Computed values

* Sr6Mn5Re6O32 (space group R-3): r²SCAN calculated density 5.94 g/cc, energy relative to competing phases 53 meV per atom, E_coh per atom 5.58 eV per atom, DOS(EF) 0.10 per eV per atom
* RbV2OSe2 (space group P4/mmm, No. 123): r²SCAN+rVV10 calculated density 4.99 g/cc, energy relative to competing phases -103 meV per atom, E_coh per atom 4.85 eV per atom, DOS(EF) 0.25 per eV per atom
* CsSb2F7 (space group C2, No. 5): r²SCAN calculated density 4.51 g/cc, energy relative to competing phases 9 meV per atom, E_coh per atom 3.84 eV per atom
* rhombohedral NiF3 (space group R-3c): GGA-PBE calculated density 4.22 g/cc, energy relative to competing phases -88 meV per atom, E_coh per atom 3.65 eV per atom